Calculated properties

AgAlZn₄ (space group C2/c, no. 15); r²SCAN; reflectance at a wavelength of 450 nm: 79 %; reflectance at a wavelength of 550 nm: 75 %; reflectance at a wavelength of 633 nm: 73 %; reflectance at a wavelength of 650 nm: 73 %
PdRh₂Se₄ (space group C2/m, no. 12); r²SCAN; reflectance at a wavelength of 450 nm: 46 %; reflectance at a wavelength of 550 nm: 52 %; reflectance at a wavelength of 633 nm: 53 %; reflectance at a wavelength of 650 nm: 53 %
LaSc4In5 (space group P4/mmm); r²SCAN; reflectance at a wavelength of 450 nm: 55 %; reflectance at a wavelength of 550 nm: 53 %; reflectance at a wavelength of 633 nm: 58 %; reflectance at a wavelength of 650 nm: 57 %
Ca2RuAgN (space group P4/mmm); r²SCAN; reflectance at a wavelength of 450 nm: 55 %; reflectance at a wavelength of 550 nm: 55 %; reflectance at a wavelength of 633 nm: 58 %; reflectance at a wavelength of 650 nm: 59 %
Ni₂Rh₂Zn (space group C2/m, no. 12); r²SCAN; reflectance at a wavelength of 450 nm: 65 %; reflectance at a wavelength of 550 nm: 69 %; reflectance at a wavelength of 633 nm: 70 %; reflectance at a wavelength of 650 nm: 70 %
Au₄Ge₃Sr₂Zn (space group P4̄m2, no. 115); r²SCAN; reflectance at a wavelength of 450 nm: 55 %; reflectance at a wavelength of 550 nm: 58 %; reflectance at a wavelength of 633 nm: 52 %; reflectance at a wavelength of 650 nm: 51 %
Ag₃GeIn₄Sr₂ (space group P4̄m2, no. 115); r²SCAN; reflectance at a wavelength of 450 nm: 52 %; reflectance at a wavelength of 550 nm: 56 %; reflectance at a wavelength of 633 nm: 64 %; reflectance at a wavelength of 650 nm: 64 %
Co₂RuZr₆ (space group Immm, no. 71); r²SCAN; reflectance at a wavelength of 450 nm: 58 %; reflectance at a wavelength of 550 nm: 59 %; reflectance at a wavelength of 633 nm: 59 %; reflectance at a wavelength of 650 nm: 59 %
Rb4PbPa3O12 (space group Im-3m); r²SCAN; reflectance at a wavelength of 450 nm: 18 %; reflectance at a wavelength of 550 nm: 11 %; reflectance at a wavelength of 633 nm: 10 %; reflectance at a wavelength of 650 nm: 9 %
Ca2MgIr2Sn3 (space group Cm); r²SCAN; reflectance at a wavelength of 450 nm: 42 %; reflectance at a wavelength of 550 nm: 44 %; reflectance at a wavelength of 633 nm: 45 %; reflectance at a wavelength of 650 nm: 46 %
As₂Ni₆Sr (space group P4/mmm, no. 123); r²SCAN; reflectance at a wavelength of 450 nm: 45 %; reflectance at a wavelength of 550 nm: 56 %; reflectance at a wavelength of 633 nm: 62 %; reflectance at a wavelength of 650 nm: 62 %
In₆Pd₄Sr (space group I4̄2m, no. 121); r²SCAN; reflectance at a wavelength of 450 nm: 58 %; reflectance at a wavelength of 550 nm: 61 %; reflectance at a wavelength of 633 nm: 56 %; reflectance at a wavelength of 650 nm: 55 %
GaMgSm (space group P6̄2m, no. 189); r²SCAN; reflectance at a wavelength of 450 nm: 54 %; reflectance at a wavelength of 550 nm: 62 %; reflectance at a wavelength of 633 nm: 60 %; reflectance at a wavelength of 650 nm: 60 %
GaMg₄ (space group Imma, no. 74); r²SCAN; reflectance at a wavelength of 450 nm: 87 %; reflectance at a wavelength of 550 nm: 85 %; reflectance at a wavelength of 633 nm: 84 %; reflectance at a wavelength of 650 nm: 84 %
Y5CuSe4 (space group C2/m); r²SCAN; reflectance at a wavelength of 450 nm: 19 %; reflectance at a wavelength of 550 nm: 36 %; reflectance at a wavelength of 633 nm: 46 %; reflectance at a wavelength of 650 nm: 47 %
CoNiSe₄ (space group C2/m, no. 12); r2SCAN+rVV10; reflectance at a wavelength of 450 nm: 54 %; reflectance at a wavelength of 550 nm: 54 %; reflectance at a wavelength of 633 nm: 54 %; reflectance at a wavelength of 650 nm: 54 %
As₃InRh₄Sr₂ (space group P4̄m2, no. 115); r²SCAN; reflectance at a wavelength of 450 nm: 45 %; reflectance at a wavelength of 550 nm: 52 %; reflectance at a wavelength of 633 nm: 57 %; reflectance at a wavelength of 650 nm: 57 %
Au₄Ir₃La₈Rh (space group R3̄m, no. 166); r²SCAN; reflectance at a wavelength of 450 nm: 40 %; reflectance at a wavelength of 550 nm: 48 %; reflectance at a wavelength of 633 nm: 62 %; reflectance at a wavelength of 650 nm: 63 %
Rh2PdZn3 (space group Cmmm); r²SCAN; reflectance at a wavelength of 450 nm: 52 %; reflectance at a wavelength of 550 nm: 53 %; reflectance at a wavelength of 633 nm: 54 %; reflectance at a wavelength of 650 nm: 54 %
FeMnNi₆ (space group P4/mmm, no. 123); r²SCAN; reflectance at a wavelength of 450 nm: 65 %; reflectance at a wavelength of 550 nm: 63 %; reflectance at a wavelength of 633 nm: 66 %; reflectance at a wavelength of 650 nm: 66 %
Au₆GeMg₅ (space group Cmmm, no. 65); r²SCAN; reflectance at a wavelength of 450 nm: 79 %; reflectance at a wavelength of 550 nm: 78 %; reflectance at a wavelength of 633 nm: 79 %; reflectance at a wavelength of 650 nm: 79 %
BaMgAgBi2 (space group I-4m2); r2SCAN+rVV10; reflectance at a wavelength of 450 nm: 48 %; reflectance at a wavelength of 550 nm: 43 %; reflectance at a wavelength of 633 nm: 39 %; reflectance at a wavelength of 650 nm: 39 %
YHf3Rh4 (space group R-3m); r²SCAN; reflectance at a wavelength of 450 nm: 39 %; reflectance at a wavelength of 550 nm: 48 %; reflectance at a wavelength of 633 nm: 54 %; reflectance at a wavelength of 650 nm: 55 %
LaScZn₂ (space group P4/mmm, no. 123); r²SCAN; reflectance at a wavelength of 450 nm: 62 %; reflectance at a wavelength of 550 nm: 55 %; reflectance at a wavelength of 633 nm: 54 %; reflectance at a wavelength of 650 nm: 54 %
Ni₄SrZn₈ (space group I4/mmm, no. 139); r²SCAN; reflectance at a wavelength of 450 nm: 56 %; reflectance at a wavelength of 550 nm: 57 %; reflectance at a wavelength of 633 nm: 55 %; reflectance at a wavelength of 650 nm: 55 %
CS₅Zr₅ (space group C2/m, no. 12); r²SCAN; reflectance at a wavelength of 450 nm: 23 %; reflectance at a wavelength of 550 nm: 51 %; reflectance at a wavelength of 633 nm: 60 %; reflectance at a wavelength of 650 nm: 61 %
MgZr4Se8 (space group C2/m); r²SCAN; reflectance at a wavelength of 450 nm: 27 %; reflectance at a wavelength of 550 nm: 38 %; reflectance at a wavelength of 633 nm: 36 %; reflectance at a wavelength of 650 nm: 35 %
Hf₂IrRh₅ (space group Pbam, no. 55); r²SCAN; reflectance at a wavelength of 450 nm: 52 %; reflectance at a wavelength of 550 nm: 50 %; reflectance at a wavelength of 633 nm: 66 %; reflectance at a wavelength of 650 nm: 66 %
Ba₃Cu₄P₄ (space group P3̄m1, no. 164); r²SCAN; reflectance at a wavelength of 450 nm: 33 %; reflectance at a wavelength of 550 nm: 29 %; reflectance at a wavelength of 633 nm: 31 %; reflectance at a wavelength of 650 nm: 30 %
CuHf₃Ni₂ (space group Cmmm, no. 65); r²SCAN; reflectance at a wavelength of 450 nm: 45 %; reflectance at a wavelength of 550 nm: 43 %; reflectance at a wavelength of 633 nm: 47 %; reflectance at a wavelength of 650 nm: 49 %
La2PdCu3Al4 (space group P-4m2); r²SCAN; reflectance at a wavelength of 450 nm: 52 %; reflectance at a wavelength of 550 nm: 51 %; reflectance at a wavelength of 633 nm: 58 %; reflectance at a wavelength of 650 nm: 60 %
Pt4GaAl3 (space group R3); r²SCAN; reflectance at a wavelength of 450 nm: 50 %; reflectance at a wavelength of 550 nm: 48 %; reflectance at a wavelength of 633 nm: 49 %; reflectance at a wavelength of 650 nm: 51 %